Task: estimate the r²SCAN result for Ge(TeO3)2 (P21/c).
Answer: zz component of the Ge electric-field-gradient tensor in its principal axis system 1.66 ×10²¹ V/m², asymmetry parameter η of the Ge EFG tensor 0.56, Ge quadrupolar coupling magnitude 7.89 MHz, highest-frequency Ge NQR line 1.28 MHz, zz component of the Te electric-field-gradient tensor in its principal axis system -45.5 ×10²¹ V/m² and asymmetry parameter η of the Te EFG tensor 0.15

Q: What does r²SCAN+U give for FeV5O12 (P1)?
A: The zz component of the Fe electric-field-gradient tensor in its principal axis system is 17.3 ×10²¹ V/m² and the asymmetry parameter η of the Fe EFG tensor is 0.29.

Q: What does r²SCAN+rVV10 give for C10H8N2O4S (P-1, triclinic)?
A: The zz component of the S electric-field-gradient tensor in its principal axis system is 16.2 ×10²¹ V/m², the asymmetry parameter η of the S EFG tensor is 0.46, the S quadrupolar coupling magnitude is 27.2 MHz and the highest-frequency S NQR line is 14.1 MHz.

Task: estimate the r²SCAN result for Ga2CuY (R-3m, rhombohedral).
Answer: zz component of the Ga electric-field-gradient tensor in its principal axis system -0.28 ×10²¹ V/m², asymmetry parameter η of the Ga EFG tensor 0.00, Ga quadrupolar coupling magnitude 1.18 MHz and highest-frequency Ga NQR line 0.589 MHz

Q: What does r²SCAN give for RaSi6ON8 (Imm2)?
A: The zz component of the Ra electric-field-gradient tensor in its principal axis system is -18.9 ×10²¹ V/m², the asymmetry parameter η of the Ra EFG tensor is 0.60, the zz component of the O electric-field-gradient tensor in its principal axis system is 8.29 ×10²¹ V/m², the asymmetry parameter η of the O EFG tensor is 0.44, the O quadrupolar coupling magnitude is 5.13 MHz and the highest-frequency O NQR line is 1.49 MHz.

Q: What does r²SCAN give for Ir2Mg2Sc (Cmmm, orthorhombic)?
A: The zz component of the Sc electric-field-gradient tensor in its principal axis system is -1.61 ×10²¹ V/m², the asymmetry parameter η of the Sc EFG tensor is 0.39, the Sc quadrupolar coupling magnitude is 8.59 MHz, the highest-frequency Sc NQR line is 1.81 MHz, the zz component of the Mg electric-field-gradient tensor in its principal axis system is 1.25 ×10²¹ V/m² and the asymmetry parameter η of the Mg EFG tensor is 0.42.

Q: What does r²SCAN+rVV10 give for TiCu3Te4 (P-43m, cubic)?
A: The zz component of the Cu electric-field-gradient tensor in its principal axis system is -1.15 ×10²¹ V/m², the asymmetry parameter η of the Cu EFG tensor is 0.00, the Cu quadrupolar coupling magnitude is 6.12 MHz, the highest-frequency Cu NQR line is 3.06 MHz, the zz component of the Ti electric-field-gradient tensor in its principal axis system is 0.00 ×10²¹ V/m² and the zz component of the Te electric-field-gradient tensor in its principal axis system is -16.9 ×10²¹ V/m².

Q: What does r²SCAN give for B11 AgTi?
A: The zz component of the Ti electric-field-gradient tensor in its principal axis system is -0.06 ×10²¹ V/m², the asymmetry parameter η of the Ti EFG tensor is 0.00, the Ti quadrupolar coupling magnitude is 0.382 MHz, the highest-frequency Ti NQR line is 0.082 MHz, the zz component of the Ag electric-field-gradient tensor in its principal axis system is -1.09 ×10²¹ V/m² and the asymmetry parameter η of the Ag EFG tensor is 0.00.

Task: estimate the r²SCAN+rVV10 result for BaLiRb2Br5 (Cmc21, orthorhombic).
Answer: zz component of the Li electric-field-gradient tensor in its principal axis system 0.086 ×10²¹ V/m², asymmetry parameter η of the Li EFG tensor 0.36, Li quadrupolar coupling magnitude 0.083 MHz, highest-frequency Li NQR line 0.043 MHz, zz component of the Ba electric-field-gradient tensor in its principal axis system 6.19 ×10²¹ V/m² and asymmetry parameter η of the Ba EFG tensor 0.93

Q: What does r²SCAN give for Sn2Ag2ScLa (P3m1, trigonal)?
A: The zz component of the La electric-field-gradient tensor in its principal axis system is -2.40 ×10²¹ V/m², the asymmetry parameter η of the La EFG tensor is 0.00, the La quadrupolar coupling magnitude is 12.0 MHz, the highest-frequency La NQR line is 2.56 MHz, the zz component of the Sc electric-field-gradient tensor in its principal axis system is -0.63 ×10²¹ V/m² and the asymmetry parameter η of the Sc EFG tensor is 0.00.

Q: What does r²SCAN give for RaPdSe2O6 (C2/c, monoclinic)?
A: The zz component of the Ra electric-field-gradient tensor in its principal axis system is -13.4 ×10²¹ V/m², the asymmetry parameter η of the Ra EFG tensor is 0.35, the zz component of the Se electric-field-gradient tensor in its principal axis system is -34.0 ×10²¹ V/m² and the asymmetry parameter η of the Se EFG tensor is 0.11.

Q: What does r²SCAN give for Ir5V (Cmmm, orthorhombic)?
A: The zz component of the V electric-field-gradient tensor in its principal axis system is 0.95 ×10²¹ V/m², the asymmetry parameter η of the V EFG tensor is 0.65, the V quadrupolar coupling magnitude is 1.19 MHz and the highest-frequency V NQR line is 0.244 MHz.